formula  symmetry  theory  smallest cell that fits ZnO(0001) within 2% [Å²]  strain at the best simple match to ZnO(0001) [%]
Y6CN2  C2/m  r2SCAN  145  9.1